With PET-OMat-S (machine-learned potential), we obtain for Ti2SiGe (space group Cmmm) a conventional cell volume of 123.5 Å³, a number of atoms in the cell of 8 and a volume per atom of 15.44 Å³.
With GGA-PBEsol, we obtain for AlInN4Sc2 (space group R3m) a cell volume V (hexagonal axes) of 259.2 Å³ and a number of formula units Z of 3.
With SevenNet-0 (machine-learned potential), we obtain for SiGe (space group P63/mmc) (remark: doubtful: it relaxed to a cell whose proportions differ from the given one's by over 8%) a cell volume V of 71.52 Å³, a number of formula units Z of 2 and a volume per atom of 17.88 Å³.
With MACE-MPA-0 (machine-learned potential), we obtain for CuO3PbSr (space group Imm2) a volume of the unit cell (12 atoms) of 183.1 Å³ and a volume per atom of 15.26 Å³.
With r²SCAN, we obtain for CoO6Sb2Tc (space group R3) a unit-cell volume (hexagonal axes, Z = 3) of 481.8 Å³.
Calculations on NiCd3 (space group Pm-3m) with GGA-PBE yield a unit cell volume (Z = 1) of 70.41 Å³ and a volume per atom of 17.60 Å³.
Calculations on Ge4N8SiSn (space group C2/m) with PET-OMat-S (machine-learned potential) yield a unit cell volume of 293.6 Å³ and a number of atoms in the cell of 28.
With GGA-PBEsol, we obtain for BaGaSb3Sn (space group P2_1/m) a cell volume (12 atoms) of 378.9 Å³.
Calculations on FeMn2Pb3 (space group Cmmm) with DFT-LDA yield a unit-cell volume (12 atoms) of 221.3 Å³ and a volume per atom of 18.44 Å³.
With PET-OMat-S (machine-learned potential), we obtain for CaCu3Ti4O12 (space group Im-3) a unit cell volume of 414.4 Å³, a number of formula units Z of 2 and a volume per atom of 10.36 Å³.
Calculations on Ge4Hf4ScTa (space group P4/m) with r²SCAN yield a unit cell volume (Z = 1) of 184.3 Å³.
Calculations on Ca2HfP4Ta (space group P2/m) with r²SCAN yield a unit cell volume of 160.1 Å³ and a number of atoms in the cell of 8.
Calculations on Rb2Ba(O2)2 (space group I-42d) with r²SCAN yield a conventional cell volume (Z = 4) of 575.1 Å³.
Calculations on YLu3Sb2Se2 (space group Cm) with GGA-PBEsol yield a cell volume V (Z = 2) of 393.1 Å³ and a volume per atom of 24.57 Å³.
With PET-OMat-S (machine-learned potential), we obtain for AuCu3-type Ga3Sc a cell volume (4 atoms) of 70.13 Å³.
Calculations on N2Sr2Zn (space group I4/mmm) with GGA-PBEsol yield a unit cell volume of 184.8 Å³ and a number of atoms in the cell of 10.